Calculated properties

1. NiCo₄ [C2/m, no. 12]: PBEsol+DMFT linear specific heat coefficient γ 65.90 mJ/(mol K²)